According to DFT (PBEsol), rhombohedral CaZrPI (R3m) has a cell volume V (hexagonal axes) of 293.9 Å³ and a number of atoms in the cell of 12.

According to HSE06 hybrid DFT, HfFe2Sn (Fm-3m) has a cell volume V of 232.6 Å³ and a number of atoms in the cell of 16.